compound  space group  experimental value  functional  result
Li2BaTe2  I4/mmm  -  r2SCAN+rVV10  calculated density 4.79 g/cm3; energy above the lowest-energy combination of other phases 28 meV/atom; cohesion energy 3.62 eV/atom
TlErS2  R-3m, rhombohedral  density 6.9 g/cm³ (alpha-NaFeO2 type)  DFT (PBE)  calculated density 6.94 g/cm3; energy above the lowest-energy combination of other phases -58 meV/atom